r2SCAN meta-GGA predicts that Ca3In2Sn in Cmmm has a cell volume V (12 atoms) of 340.1 Å³. GGA-PBEsol predicts that rock-salt BaO in Fm-3m has a cell volume V (8 atoms) of 165.4 Å³ and a volume per atom of 20.68 Å³. N12 predicts that Ta2AgPd3Cu2 in I4/mmm has a cell volume V (32 atoms) of 476.0 Å³. PET-MAD-S 1.6 (machine-learned potential) predicts that InAlBP3 in Cm has a cell volume V of 223.7 Å³ and a number of formula units Z of 2. r2SCAN meta-GGA gives SrPdGe3 in I4mm a cell volume V of 206.6 Å³, a number of formula units Z of 2 and a volume per atom of 20.66 Å³. vdW-DF3-opt1 predicts that LaAgPt2Zn2 in Cccm has a cell volume V of 437.2 Å³ and a number of formula units Z of 4. r2SCAN+rVV10 predicts that GaPSe4 in P-42c has a cell volume V of 330.8 Å³ and a number of atoms in the cell of 12. rigid-ion Morse (force field) predicts that BaCa2Sn3O9 in P4/mmm has a cell volume V (Z = 1) of 199.6 Å³. PET-MAD-S 1.6 (machine-learned potential) predicts that Ba3Mg3Sb2AsH3 in R3 has a cell volume V (hexagonal axes, 36 atoms) of 894.3 Å³. r2SCAN meta-GGA gives Hf2Ti2CN2 in Imm2 a cell volume V of 173.4 Å³ and a number of atoms in the cell of 14. GGA-PBEsol gives FeB-type YNi a cell volume V of 154.5 Å³ and a number of atoms in the cell of 8. r2SCAN meta-GGA predicts that Sr5N2S2 in C2/m has a cell volume V (Z = 2) of 453.3 Å³. GGA-PBEsol predicts that Ag3HfF7 in Cm has a cell volume V of 319.3 Å³, a number of atoms in the cell of 22 and a volume per atom of 14.51 Å³. r2SCAN+D4 predicts that PtSiS in P213 has a cell volume V of 194.2 Å³ and a number of formula units Z of 4. GGA-PBEsol gives HfW2NbC4 in Pmm2 a cell volume V (Z = 1) of 88.93 Å³. GGA-PBEsol predicts that VSn in P6/mmm has a cell volume V (6 atoms) of 115.6 Å³ and a volume per atom of 19.26 Å³. r2SCAN meta-GGA predicts that Nb8Co in I4/mmm has a cell volume V (18 atoms) of 307.8 Å³. rev-vdW-DF2 predicts that lucabindiite (KAs4O6Cl) has a cell volume V (Z = 1) of 214.1 Å³. DFT-LDA predicts that Sc2TiS4Cl2 in I4/mmm has a cell volume V (Z = 2) of 479.3 Å³ and a volume per atom of 26.63 Å³. HSE06 hybrid DFT gives Ge5S3Se2 in R-3m a cell volume V (hexagonal axes, 30 atoms) of 619.2 Å³. LAK predicts that NaLiS in P4/nmm has a cell volume V of 104.0 Å³, a number of atoms in the cell of 6 and a volume per atom of 17.33 Å³. revTPSS predicts that Cr3Si-type V3As has a cell volume V of 102.7 Å³ and a number of atoms in the cell of 8. r2SCAN+rVV10 gives AlSnTaO6 in P42nm a cell volume V of 194.0 Å³ and a number of atoms in the cell of 18. r2SCAN+rVV10 gives Li2MgAs2 in P4/mbm a cell volume V of 188.0 Å³, a number of atoms in the cell of 10 and a volume per atom of 18.80 Å³.